DFT results

At the r2SCAN level, Cu<sub>3</sub>I<sub>2</sub>ClBr<sub>6</sub> (space group #12) shows a unit cell volume of 662.1 Å³ and a number of formula units Z of 2.
At the PBEsol level, Hg3S2Te (space group R3m) shows a volume of the conventional unit cell (hexagonal axes) of 508.4 Å³ and a number of formula units Z of 3.